Calculated properties

When hexagonal Mo2Pt3Ni (space group P-6m2, No. 187) is calculated with DFT (PBEsol), the unit cell volume (6 atoms) is 86.13 Å³. When WRe2SnTe8 (space group Pm) is calculated with PBE+D3(BJ), the unit cell volume is 304.6 Å³ and the number of formula units Z is 1.